Simulation summary

Task: estimate the r2SCAN result for copper gallium antimonide (Cu₆GaSb) (Pmm2, No. 25) (+6.75% shear deformation between [001] and [100]).
Answer: mean nearest-neighbour distance 2.542 Å, minimum first-shell distance around Sb 2.633 Å and distance from Sb to its farthest first-shell neighbor 2.812 Å

Task: estimate the r2SCAN result for Li2MnV3O8 (R3).
Answer: volumetric elastic modulus 106 GPa, shear modulus G 50 GPa and elastic modulus 130 GPa